DFT results

* WTeSe (No. 187): r²SCAN+rVV10 distance to the next valence band 0.68 eV
* Ge₂IF₃ (No. 20): r²SCAN+rVV10 distance to the next valence band 0.10 eV